Calculations on V12Ge3Sb (#47) with r2SCAN yield a ħω_p of 2.66 eV, an rms band velocity at the Fermi level of 1.74 ×10⁵ m/s, an electrical resistivity times electron MFP of 13.7 ×10⁻¹⁶ Ω m², a lowest plasma frequency ωp of 2.59 eV, a max. plasma freq. of 2.72 eV and a ρλ along the most favorable axis of 13.1 ×10⁻¹⁶ Ω m².
With r2SCAN, we obtain for GaTi2Sc2Ge (#99) (1 + 1 superlattice) a cell volume per atom of 18.9 Å³ per atom.
Calculations on Fm-3m Xe(100) on F-43m Li2AgSb(100) with r2SCAN+rVV10 yield a work of separation W_sep of 0.167 J m-2, a shortest interatomic distance across the interface of 3.06 Å and a potential step due to the interface dipole of -0.498 eV.
Calculations on the H interstitial in ScBiTe3 (#160) with r2SCAN+rVV10 with HSE06 band edges yield a ZPL (e⁻ capture at q = 0) of 0.73 eV, a Franck–Condon shift for electron capture at charge 0 of 0.43 eV, a mean phonon energy ħω for electron capture at q = 0 of 37 meV, a lower bound on the HR factor for electron capture at charge 0 of 11.6 and a classical barrier for nonradiative electron capture in the 0 charge state of 0.05 eV.
With r2SCAN, we obtain for the (010) surface of SrMg11Ag (C2/m) (ending in SrMgAg over 2 Mg and, on the other side, ending in 2 Mg over 2 Mg and 2 Mg) a surface energy averaged over both terminations of 0.81 J m-2 and an azimuthally averaged mean surface stress (tensile > 0) of 0.4 N/m.
Calculations on UAg2Rb2Se4 (#12) with r2SCAN+rVV10 yield a net magnetic moment μ of 0.00 μB/atom.
Calculations on AuInSe2 (P42/m) with r2SCAN+rVV10 yield a NN Au–Se separation of 2.42 Å and a NN In–Se separation of 2.64 Å.
Calculations on amorphous Si61B33H6 (2.066 g/cm3) with r2SCAN+rVV10 (remark: a learned potential made the glass) yield a κ_min (Cahill-Pohl, 300 K) of 1.2 W/m·K, a Cahill–Pohl κ_min(T → ∞) of 1.5 W/m·K, a longitudinal sound speed cL of 7.68 km s⁻¹ and a shear sound velocity of 4.72 km s⁻¹.
With HSE06, we obtain for CrMgF6 (#148) a maximum spin magnetic moment on a single atom of 1.928 μ_B.
Calculations on RhCo3As4 (#6) with HSE06 yield a highest Co on-site moment magnitude within atom-centered spheres of 1.59 μ_B.
Calculations on MgP4O11 (P-1) with r2SCAN+rVV10 yield a bulk modulus K of 34 GPa.
With r2SCAN, we obtain for Zn2Ni3Cr (#123) a frequency of the lowest Γ-point optical mode (negative values denote imaginary frequencies) of 107.1 cm^-1.
With r2SCAN, we obtain for Ir3RuZr2Si4 (#115) a Bader volume averaged over Zr sites of 14.2 Å3, a Bader volume averaged over Ru sites of 18.4 Å3, a Bader volume averaged over Ir sites of 24.5 Å3 and a Bader volume averaged over Si sites of 9.2 Å3.
Calculations on Zn2Cd2KAs2P (#166) with r2SCAN yield an energy above the convex hull of 25 meV/atom, a crystal binding energy relative to isolated atoms of 2.24 eV per atom and a density of 5.03 g/cm³.
With r2SCAN, we obtain for AlCr5Nb6 (#71) (remark: metallic, and in good metals electrons carry most of the heat) a longitudinal wave speed cL of 5.54 km s⁻¹, a transverse speed of sound of 2.78 km s⁻¹, an average elastic wave velocity vm of 3.12 km s⁻¹, a θD of 376 K and an amorphous limit of the lattice thermal conductivity of 1.0 W/m·K.
With HSE06, we obtain for La6Sb2BiAs3 (#5) a density of states within about 0.4 eV of the Fermi energy of 0.091 states/eV per atom and a La3SbAs2–La3SbBi2 mixing energy (Immm endmembers as reference) of 10.88 meV/atom.
With r2SCAN, we obtain for GaPd6Zr (#123) a NN Pd–Ga separation of 2.75 Å, a closest Pd–Pd contact distance of 2.75 Å and a NN Zr–Pd separation of 2.81 Å.
Calculations on AlSc2B6 (#55) with r2SCAN yield a Bader volume averaged over Sc sites of 9.4 Å3, a Bader volume averaged over Al sites of 4.4 Å3 and a Bader volume averaged over B sites of 10.4 Å3.
Calculations on Lu incorporated on the Ti sublattice in 1T-titanium disulfide (1 in 9) with rev-vdW-DF2 yield a substitution energy E_sub of -0.17 eV.
With r2SCAN+U, we obtain for VK2FrO4 (#121) a hole effective mass in the ab plane of 3.8 mₑ and a hole effective mass along the c axis of 5.8 mₑ.
Calculations on BiAuS2 (#166) with r2SCAN yield a frequency of the lowest Γ-point optical mode (negative values denote imaginary frequencies) of 39.93 cm^-1, a one-third of the trace of the high-frequency dielectric tensor of 8.714 and a long-wavelength index of refraction (isotropic average) of 2.952.
Calculations on calcium gallate (CaGa2O4) (#14) (at 600 K) with r2SCAN yield a lattice thermal conductivity along the a axis of 1.4 W/m·K, a κ_lat (b axis) of 1.5 W/m·K and a c-axis lattice thermal conductivity of 1.6 W/m·K.
With HSE06 + SOC, we obtain for electron carriers in SnZn2F6 (#162) a thermopower S with 1e+18 carriers/cm³ at 300 K of -418 μV K⁻¹, a thermopower S with 1e+19 carriers/cm³ at 300 K of -226 μV K⁻¹ and a thermopower S with 1e+20 carriers/cm³ at 300 K of -76 μV K⁻¹.
Calculations on BaPt2In2 (I4/mmm) with r2SCAN yield a Re εr at 633 nm wavelength of -5.8 and an ε2 at 633 nm of 8.6.